## BeWO4 [F-43m]
r2SCAN meta-GGA results
electron self-trapping energy: 0.92 eV
energy of the self-trapped electron level below the conduction band edge: 2.36 eV
energy level below the CBM of an electron self-trapped on W: 2.36 eV

## KVO2(OH)2 [Fdd2]
r2SCAN meta-GGA results
electron self-trapping energy: 1.40 eV
energy of the self-trapped electron level below the conduction band edge: 3.50 eV
energy level below the CBM of an electron self-trapped on V: 3.50 eV

## Rb2BaW2O8 [C2/c]
r2SCAN meta-GGA results
electron self-trapping energy: 1.21 eV
energy of the self-trapped electron level below the conduction band edge: 2.79 eV
energy level below the CBM of an electron self-trapped on W: 2.79 eV

## Sr3V2O8 [R-3m]
r2SCAN meta-GGA results
electron self-trapping energy: 0.85 eV
energy of the self-trapped electron level below the conduction band edge: 2.00 eV
energy level below the CBM of an electron self-trapped on V: 2.00 eV